Calculated properties

CdI2-type cobalt dibromide by r2SCAN+rVV10 (remark: other calculations of this phase find no net moment) -> total magnetic moment 3.0 μB per formula unit
TiCo2Au (space group P4/mmm) by r2SCAN -> total magnetic moment 1.02 μB/formula unit
La2Co2O3S2 (space group I4/mmm) by optB88-vdW (remark: not the ground state) -> M_tot per f.u. 5.35 μB
barium manganese germanide BaMnGe (space group P4/nmm) by PBEsol (remark: other calculations of this phase find no net moment) -> total magnetic moment 2.28 μB/formula unit
Sc2Se2S (space group C2/m) by r2SCAN+rVV10 -> total magnetic moment 0.00 μB per formula unit
magnesium cobalt arsenide Mg2Co3As (space group R-3m) by rev-vdW-DF2 (remark: other calculations of this phase find no net moment) -> magnetic moment 1.96 μB/formula unit
Fe-Co-Cu compound FeCo2Cu (space group P4/mmm) by r2SCAN (remark: another spin order may be lower) -> magnetic moment 6.37 μB per formula unit
cobalt manganese fluoride Co2Mn3F10 (space group C2/m) by PBE+U (remark: the magnetic order is undecided) -> magnetic moment 9.0 μB/formula unit
GaCrV3Se8 (space group R3m) by r2SCAN -> magnetic moment 8.00 μB/formula unit
Rb2Ra2Mn3TeO12 (space group P-3m1) by r2SCAN+U -> magnetic moment 0.00 μB per formula unit
LuTeI (space group R3m) by r2SCAN+rVV10 -> magnetic moment 0.00 μB/formula unit
calcium(I) chloride (CaCl) (space group P4/nmm) by r2SCAN -> net magnetic moment 0.00 μB/formula unit
Mn6Si3Ge (space group R3m) by PBEsol (remark: another spin order may be lower) -> M_tot per f.u. 5.87 μB
CaCd(CO3)2 (space group R-3) by r2SCAN -> net magnetic moment 0.00 μB per formula unit
Au-Hg compound Au6Hg5 (space group P63/mcm) by r2SCAN -> total magnetic moment 0.00 μB/formula unit
Mg4Si2O7(OH)2 (space group Imm2) by r2SCAN+rVV10 -> net moment per formula unit 0.00 μB
rock-salt CrN (space group Fm-3m) by PBE (remark: not the ground state) -> total magnetic moment 2.43 μB/formula unit
manganese gold germanide Mn2AuGe (space group P4/mmm) by HSE03 (remark: other calculations of this phase find no net moment) -> M_tot per f.u. 8.69 μB
Ca2As7I (space group P213) by r2SCAN -> net magnetic moment 0.00 μB per formula unit
potassium tetrafluorogallate (KGaF4) (space group Cmc21) by r2SCAN -> total magnetic moment 0.00 μB per formula unit
ZnAlAsTe (space group R3m) by HSE06+D3 -> net moment 0.00 μB/formula unit
niobium aluminum boride Nb2AlB6 (space group P6/mmm) by r2SCAN+rVV10 -> M_tot per f.u. 0.00 μB
PoSe2 (space group P-3m1) by optB86b-vdW -> total magnetic moment 0.00 μB per formula unit
beryllium vanadium oxide BeV2O4 (space group I41/a) by r2SCAN+U -> magnetic moment 0.00 μB per formula unit